Simulation summary

Within DFT (r2SCAN), K2NaI2Br (space group Immm, no. 71) is found to have an enthalpy of formation of -1.8 eV atom⁻¹.

Within DFT (r2SCAN), Mg6IrPd5 (space group Cmmm) is found to have a real permittivity ε′ at 633 nm of -9.3 and an Im(ε) at 633 nm of 15.

Within r2SCAN+D3(BJ), CdI2-type NiO2 (uniaxial [1-100] strain of +1.5%, laterally clamped) is found to have a strain energy of 2.362 meV/atom and a uniaxial stress (tension positive) of 5.635 GPa.

Within r2SCAN+U, ZnVSi2O6 (space group C2/c, no. 15) is found to have a main component V_zz of the EFG tensor at Zn of -9.76 ×10²¹ V/m², a (V_xx − V_yy)/V_zz at the Zn site of 0.27, an absolute value of eQV_zz/h at the zinc nucleus of 28.8 MHz, a Zn NQR frequency ν_NQR (highest line) of 8.52 MHz, a main component V_zz of the EFG tensor at V of -2.01 ×10²¹ V/m² and a (V_xx − V_yy)/V_zz at the V site of 0.53.